## tetragonal SrZn₂GaGe (No. 107)
r²SCAN results
cell volume V (Z = 2): 200.4 Å³